Simulation summary

compound, symmetry, functional, linear specific heat coefficient γ [mJ/(mol K²)]
MoCoAl5, #123, PBEsol+DMFT, 19.124